Simulation summary

At the r2SCAN+rVV10 level, Ba₂PCl (R-3m) shows a total magnetic moment of 0.00 μB/formula unit.
At the r2SCAN+D3(BJ) level, Li2VAlO4 (Pmmn) (remark: another spin order may be lower) shows a total magnetic moment per formula unit of 2.0 μB.
According to r2SCAN+rVV10, HgIn2O4 (Fd-3m) has a magnetic moment of 0.00 μB/formula unit.
At the r²SCAN level, Rh₆YGe₄ (P-6m2) shows a net moment per formula unit of 0.00 μB.
At the r²SCAN level, Sn₄Fe₃Ca (Fmmm) (remark: the magnetic order is undecided) shows a magnetic moment of 7.6 μB per formula unit.
At the r²SCAN level, Bi₂NiEr₂ (P-4m2) (remark: 4f moments left out) shows a net moment of 0.00 μB per formula unit.
According to r²SCAN, VWO₄ (Pnc2) has a net moment per formula unit of 2.88 μB.
According to PBEsol+SOC, Ni2SiO4 (Fd-3m) (remark: other calculations of this phase find no net moment) has a net magnetic moment of 3.99 μB/formula unit.